DFT-r2SCAN run on LiGa2 in R-3m, #166 finished: magnetization M = 0.00 μ_B/atom
DFT-r2SCAN run on CaGa2TiO6 in R3 finished: minimum optical phonon frequency ω_min at the Γ point (imaginary modes negative) = 150.1 cm⁻¹, one-third of the trace of the high-frequency dielectric tensor = 4.500, zero-frequency electronic refractive index (directional average) = 2.121, extraordinary minus ordinary refractive index = -0.077
r2SCAN+rVV10 run on Rb3CeTh2Se6 in C2/m, #12 finished: Ce-projected spin moment magnitude from a calculation with spin-orbit coupling = 1.13 μB, total spin mag. moment incl. SO coupling = 1.72 μB per formula unit
DFT-r2SCAN run on Sc3RhPd2 in P4/mmm, #123 finished: density of states at the Fermi energy = 0.54 per eV per atom
DFT-r2SCAN run on Si64Se in P-43m, #215 finished: Si–Si nearest-neighbor distance = 2.35 Å, closest Si–Se contact distance = 2.48 Å
DFT-r2SCAN run on Fe2Rh3Al in Cmmm, #65 finished: elastic modulus c44 = 118 GPa, elastic modulus c55 = 115 GPa, elastic modulus c66 = 74.9 GPa
DFT-HSE06 run on Mn3STe2 in Imm2, #44 (remark: not the ground state) finished: magnetization M = 2.50 μ_B/atom
DFT-HSE06 run on Cd3Zn4Te7 in R3m, #160, Ga_Zn (site 4 of 4), with 25% gallium finished: computed energy gap between occupied and unoccupied states = 0.000 eV
DFT-r2SCAN run on Ni3Ir2B2 in C2/m, #12 finished: occupation n_3d per Ni atom = 8.8, occupied Ni 3d band center relative to the Fermi level = -2.24 eV, occupation n_5d per Ir atom = 7.9, occupied Ir 5d band center relative to the Fermi level = -3.69 eV, occupation n_2p per B atom = 2.7, occupied B 2p band center relative to the Fermi level = -5.30 eV
DFT-HSE06 run on Ti3Po2O10 in P-4m2, #115 finished: volume per atom = 11.5 Å3/atom
DFT-r2SCAN run on Cr3SiB4 in Pmmm, #47 finished: elastic modulus c44 = 160 GPa, elastic modulus c55 = 126 GPa, elastic modulus c66 = 184 GPa
PBE0 run on cubic Sc2O3 in Ia-3, N on O's site next to Zr on Sc's site (remark: N_O–Zr_Sc(+5) has rearranged away from the named sites; N_O–Zr_Sc(+5) may not be converged) finished: charge-state transition level (5+/3+) referenced to the VBM = 1.41 eV
HSE06 + SOC run on MgRuSn4 in I4/mcm, #140 finished: undoped Seebeck coefficient at room temperature = 6 uV/K, undoped Seebeck coefficient at 600 K = 3 uV/K, undoped Seebeck coefficient at 900 K = 1 uV/K
DFT-HSE06 run on monoclinic HfO2 in P21/c, C on O's site next to Sn on Hf's site (remark: some electrons of C_O–Sn_Hf(-4) may be the host's own) finished: binding energy Eb (n-type limit, EF = Ec, positive if bound) = -1.11 eV
r2SCAN+rVV10 run on monolayer MoSSe (S side down) on Zn(10-10) finished: vacuum level (VL) shift due to the added sheet = -0.317 eV
DFT-PBEsol run on Al2PAs in R-3m finished: formation enthalpy = -0.21 eV per atom
DFT-r2SCAN run on Ti3Ni2Au3 in P-62m, #189 finished: occupation n_3d per Ti atom = 2.9, occupied Ti 3d band center relative to the Fermi level = -2.24 eV, occupation n_3d per Ni atom = 8.8, occupied Ni 3d band center relative to the Fermi level = -2.47 eV, occupation n_5d per Au atom = 9.6, occupied Au 5d band center relative to the Fermi level = -5.33 eV
a learned potential, harmonic, on a structure that the potential relaxed and DFT didn't run on TiTc2Ru2Si3 in I-42d, #122 finished: lowest Γ-point optical phonon frequency from a machine-learned potential (negative if imaginary) = 113 cm⁻¹, ML-potential frequency of the top Gamma-point phonon excluding the LO shift = 373 cm⁻¹, minimum phonon frequency over cell-doubling q-points with a machine-learned interatomic potential (negative values denote imaginary frequencies) = 86 cm⁻¹, wavenumber of the largest imaginary mode from a machine-learned force field (written as negative, 0 if absent) = 0 cm⁻¹, phonon ω_max (MLIP) = 373 cm⁻¹, first moment of the normalised phonon DOS from a machine-learned potential = 237 cm⁻¹
DFT-r2SCAN run on Sc2Mg5Zn in Amm2, #38 finished: reflectance at 450 nm = 51 %, reflectance at 550 nm = 61 %, reflectance at 633 nm = 63 %, reflectance at 650 nm = 63 %
r2SCAN+rVV10 run on Hf0.6Ti0.4O2 glass (remark: a learned potential made the glass) finished: mean Born charge of Hf = 5.23 e, mean Born charge of O = -2.54 e, mean Born charge of Ti = 4.86 e
r2SCAN+rVV10 run on Al2O3-doped TiO2 glass (9.3 mol% Al2O3) (remark: a learned potential made the glass) finished: mass density (ρ) = 3.83 g/cm3
r2SCAN+rVV10 run on RbTmS2 in R-3m, #166 finished: mean Rb Bader volume = 26.6 Å³, mean Tm Bader volume = 14.5 Å³, mean S Bader volume = 31.5 Å³
DFT-PBEsol run on Zn2GaAl2 in I4/mmm finished: minimum optical phonon frequency ω_min at the Γ point (imaginary modes negative) = 49.50 cm⁻¹
DFT-r2SCAN run on Sr4RhCu3 in Pmm2, #25 finished: B0 = 32 GPa
DFT-r2SCAN run on LaRh4Cu in P-6m2, #187 finished: interband contribution to ε2 at 0.5 eV = 118, interband contribution to ε2 at 0.75 eV = 56, interband contribution to ε2 at 1 eV = 47, interband contribution to ε2 at 1.25 eV = 39, interband contribution to ε2 at 1.5 eV = 34, interband contribution to ε2 at 2 eV = 27
DFT-r2SCAN run on Fr3PdH5 in P4/mbm, #127 finished: distance to the convex hull = 0.0 meV/atom, calculated density = 5.83 g/cm3, ΔHf (incl. SOC) = -0.286 eV per atom
r2SCAN+U run on RbSr2CoO4 in Cmcm, #63 finished: volume per atom = 17.4 Å3/atom
DFT-r2SCAN run on TiSnO4 in Cmmm, #65 finished: volume per atom = 11.2 Å3/atom
DFT-HSE06 run on Sr2PtZnN in P4/mmm, #123 finished: volume per atom = 22.7 Å3/atom
DFT-r2SCAN run on Ni4Zn3 in R-3 finished: reflectance at 450 nm = 47 %, reflectance at 550 nm = 59 %, reflectance at 633 nm = 63 %, reflectance at 650 nm = 63 %
r2SCAN+rVV10 run on La5SnBi4 in I4/m, #87 finished: absorption cross section per unit volume of a small sphere in water from 400 to 700 nm = 13 μm²/μm³, absorption cross section per unit volume of a small sphere in water from 700 to 1350 nm = 8.2 μm²/μm³
DFT-r2SCAN run on Ti2RuRh9 in P4/mmm finished: ħω_p (intraband, unscreened) = 5.26 eV, minimum unscreened ħω_p over polarizations = 3.88 eV, lowest plasmon excitation energy = 9.47 eV, plasmonic FOM (−Re ε/Im ε) at 633 nm = 0.28, percentage of solar radiation absorbed by an opaque slab = 28 %, visible light transmittance of a 10 nm film = 9 %